Co₂Ir (C2/m, #12) was studied in r2SCAN meta-GGA, where its elastic constant (C46) equals 0.5 GPa. Bi₂OF₄ (C2/c, #15) was studied in r2SCAN meta-GGA, where its elastic constant (C11) equals 83.6 GPa, its elastic constant (C12) equals 28.6 GPa, its elastic constant (C13) equals 25.3 GPa, its elastic constant (C22) equals 95.0 GPa, its elastic constant (C23) equals 51.4 GPa and its elastic constant (C33) equals 99.7 GPa.